{"compound": "RuSi3O8", "space_group": "Immm", "method": "GGA-PBEsol", "remark": "not the ground state", "density of states within about 0.4 eV of the Fermi energy [states/eV per atom]": 0.202, "spin polarisation of the electronic states near the Fermi level [%]": -28.89, "max. atomic spin moment m_s [μ_B]": 1.157, "mixing energy relative to SiO2 and RuO2 in the P42/mnm structure [meV/atom]": 100.5}